DFT results

crystal & symmetry & functional & result \\
\hline
WAs2 & C2/m & r²SCAN & unit cell volume (12 atoms) 204.1 Å³ \\
La3ScPt4 & P4/mmm & SevenNet-0 (machine-learned potential) & unit cell volume (8 atoms) 183.8 Å³ \\
Hf3ZnO & Cmcm & r²SCAN & unit cell volume 323.5 Å³; number of atoms in the cell 20 \\
Ca2RuGa3 & R-3m & r²SCAN & unit cell volume (hexagonal axes, 18 atoms) 339.9 Å³ \\